PtPdAuIn intermetallic in No. 25 was studied in PET-MAD-S 1.6 (machine-learned potential), where its unit cell volume equals 67.65 Å³ and its number of formula units Z equals 1.
the thallium bismuth selenide Tl3BiSe3 in No. 160 was studied in PBEsol, where its unit cell volume (hexagonal axes) equals 618.9 Å³ and its number of formula units Z equals 3.
Within PBE, the sodium lithium silver fluoride Na2LiAg2F5 in No. 44 is found to have a unit cell volume of 269.3 Å³ and a number of atoms in the cell of 20.
YGa in Cmcm was studied in MACE-MPA-0 (machine-learned potential), where its cell volume V (Z = 4) equals 192.8 Å³.
Within r2SCAN, the titanium aluminum carbide Ti3AlC in No. 221 is found to have a unit cell volume of 72.54 Å³ and a number of atoms in the cell of 5.
Sc2Au3Ag in P4mm was studied in PBEsol, where its cell volume (6 atoms) equals 107.2 Å³ and its volume per atom equals 17.87 Å³.
Within PBE+D3, InGa2Al3N6 in P31m is found to have a volume of the unit cell of 139.8 Å³, a number of formula units Z of 1 and a volume per atom of 11.65 Å³.
half-Heusler MgLiAs was studied in LDA, where its volume of the unit cell (12 atoms) equals 225.4 Å³ and its volume per atom equals 18.79 Å³.
Ga2Al3N5 in I4/mmm was studied in r2SCAN, where its conventional cell volume equals 174.5 Å³, its number of formula units Z equals 2 and its volume per atom equals 8.723 Å³.
the sodium bismuth cadmium oxide Na3BiCdO5 in No. 2 was studied in r2SCAN, where its unit-cell volume equals 259.2 Å³, its number of atoms in the cell equals 20 and its volume per atom equals 12.96 Å³.
Ni6InSn intermetallic in No. 187 was studied in GAM, where its unit cell volume (Z = 1) equals 105.0 Å³.
Within r2SCAN, HfTiGa2Sb2 in Imma is found to have a unit cell volume of 487.9 Å³, a number of formula units Z of 4 and a volume per atom of 20.33 Å³.
FePt2Pd intermetallic in No. 123 was studied in LDA (remark: not the ground state), where its volume of the unit cell (4 atoms) equals 55.00 Å³.
MgBeSi2P4 in No. 82 was studied in PBEsol, where its unit cell volume equals 297.1 Å³ and its number of formula units Z equals 2.
Within HSE06, K5H4F in No. 12 is found to have a cell volume (20 atoms) of 438.6 Å³.
LuNi intermetallic in No. 221 was studied in PET-OMat-S (machine-learned potential), where its volume of the unit cell (Z = 1) equals 35.65 Å³.
Within r2SCAN, Fe3CoIr2 intermetallic in No. 65 is found to have a volume of the unit cell (12 atoms) of 155.2 Å³ and a volume per atom of 12.93 Å³.
Within r2SCAN, the copper scandium gallium oxide Cu2ScGaO4 in No. 44 is found to have a unit-cell volume of 381.4 Å³ and a number of atoms in the cell of 32.
Within GFN1-xTB (tight binding), GeSi2N4 in Cc is found to have a unit-cell volume (28 atoms) of 304.4 Å³ and a volume per atom of 10.87 Å³.
Within HSE06, the mercury indium fluoride HgInF4 in No. 2 is found to have a volume of the conventional unit cell of 232.4 Å³ and a number of formula units Z of 2.
Within LDA, Ca3SrNb2O9 in P-3m1 is found to have a unit cell volume of 214.9 Å³, a number of formula units Z of 1 and a volume per atom of 14.33 Å³.
Within r²SCAN+rVV10, the lithium silver gold chloride LiAg2AuCl6 in No. 2 is found to have a unit cell volume of 220.6 Å³, a number of formula units Z of 1 and a volume per atom of 22.06 Å³.
Rb2TlRuF6 in Fm-3m was studied in SevenNet-l3i5 (machine-learned potential), where its conventional cell volume (40 atoms) equals 806.5 Å³.
monoclinic yttrium(III) oxide was studied in r2SCAN, where its volume of the unit cell (Z = 6) equals 412.5 Å³ and its volume per atom equals 13.75 Å³.
Ac2SrS2H4 in No. 139 was studied in r²SCAN+D3(BJ)-ATM, where its volume of the unit cell equals 338.2 Å³, its number of formula units Z equals 2 and its volume per atom equals 18.79 Å³.
Within r2SCAN, ThNF (thorium nitride fluoride) in No. 166 is found to have a cell volume (hexagonal axes) of 282.7 Å³, a number of atoms in the cell of 18 and a volume per atom of 15.70 Å³.
Within r2SCAN, Ga5P2As2Sb in No. 44 is found to have a volume of the conventional unit cell of 456.0 Å³ and a number of formula units Z of 2.
CoRu3 intermetallic in No. 123 was studied in SevenNet-0 (machine-learned potential), where its volume of the conventional unit cell (4 atoms) equals 54.08 Å³ and its volume per atom equals 13.52 Å³.
the scandium gallium oxide ScGaO3 in No. 15 was studied in MACE-MPA-0 (machine-learned potential), where its cell volume equals 522.6 Å³ and its number of formula units Z equals 8.
Within MACE-MPA-0 (machine-learned potential), zinc-blende GaAs in F-43m is found to have a conventional cell volume of 189.0 Å³ and a number of atoms in the cell of 8.
Within r2SCAN, the lithium vanadium chloride Li2VCl6 in No. 162 is found to have a volume of the conventional unit cell of 178.7 Å³, a number of atoms in the cell of 9 and a volume per atom of 19.85 Å³.
Within PBEsol, Ti4C2GeZn in P-6m2 is found to have a conventional cell volume of 105.7 Å³, a number of atoms in the cell of 8 and a volume per atom of 13.21 Å³.